First-principles data

Within HSE06 + SOC, electrons in GeRuS in Pmn21 is found to have a S (300 K, doping 1e+18 cm⁻³) of -522 uV/K, a S (300 K, doping 1e+19 cm⁻³) of -327 uV/K, a S (300 K, doping 1e+20 cm⁻³) of -156 uV/K and a S (300 K, doping 1e+21 cm⁻³) of -58 uV/K.